We ran DFT-r2SCAN on potassium hexafluorohafnate (K2HfF6) (C2/c) and found that its potassium phonon band centre is 134 cm-1, its hafnium phonon band centre is 170 cm-1 and its fluorine phonon band centre is 299 cm-1. We ran r²SCAN+U shifted to the HSE06 gap on Ba2Ac2Mn4O11 (Cmmm) and found that its long-wavelength refractive index is 2.34, its ion-clamped dielectric constant is 5.47, its refractive index at 589 nm is 2.63, its Δn(λ → ∞) is 0.091, its Δn(589 nm) is 0.189 and its direct absorption edge (α = 1 μm⁻¹) is 2.36 eV. We ran DFT-r2SCAN on silver copper fluoride (Ag2CuF4) (Cmmm) and found that its enthalpy of formation is -1.35 eV/atom. When Pd6AgAu2 (C2/m) is calculated with DFT-r2SCAN, the elastic stiffness C11 is 226 GPa, the elastic stiffness C12 is 152 GPa, the elastic stiffness C13 is 122 GPa, the elastic stiffness C22 is 198 GPa, the elastic stiffness C23 is 153 GPa and the elastic stiffness C33 is 227 GPa. We ran SCAN+rVV10 on Li2GaBO4 (I-4) and found that its calculated lowest direct band-gap energy E_dir is 5.471 eV. When intermetallic Sr3Pt2Bi4 (C2/m) is calculated with r²SCAN+rVV10, the NN Pt–Bi separation is 2.76 Å, the NN Sr–Pt separation is 3.03 Å and the NN Sr–Bi separation is 3.41 Å. We ran DFT-r2SCAN on Ho4RhIn (F-43m) and found that its ωp is 1.21 eV, its root-mean-square Fermi velocity is 1.91 ×10⁵ m/s and its product of electrical resistivity ρ and carrier mean free path λ is 69.3 ×10⁻¹⁶ Ω m². When Li3TaSe2Te2 (Cmm2) is calculated with DFT-PBEsol, the lowest q = 0 optical phonon frequency ν_opt (minus sign if imaginary) is 34.45 cm-1, the ε∞ (isotropic average) is 4.012 and the long-wavelength index of refraction (isotropic average) is 2.003. When intermetallic TiNb12In3 (Pmmm) is calculated with DFT-r2SCAN, the mean Bader charge on titanium atoms is 0.93 e, the mean Bader charge on niobium atoms is 0.14 e and the mean Bader charge on indium atoms is -0.85 e. When Ba5In4Po4S7 (Imm2) is calculated with r²SCAN+rVV10, the normalized first moment of the occupied Po 6p projected density of states about the VBM is -1.80 eV, the per-atom electron population of the occupied S(3p) states is 5.1 and the normalized first moment of the occupied S 3p projected density of states about the VBM is -2.24 eV. When Cs2MgTiS4 (Fddd) is calculated with r²SCAN+rVV10, the mean Bader atomic volume of cesium is 40.0 Å^3, the mean Bader atomic volume of magnesium is 6.0 Å^3, the mean Bader atomic volume of titanium is 10.1 Å^3 and the mean Bader atomic volume of sulfur is 39.1 Å^3. We ran HSE06 with spin–orbit coupling on p-type carriers in bismuth indium selenide (BiInSe2) (R3m) and found that its S (900 K, doping 1e+18 cm⁻³) is 50 μV/K, its S (900 K, doping 1e+19 cm⁻³) is 163 μV/K, its S (900 K, doping 1e+20 cm⁻³) is 237 μV/K and its S (900 K, doping 1e+21 cm⁻³) is 111 μV/K.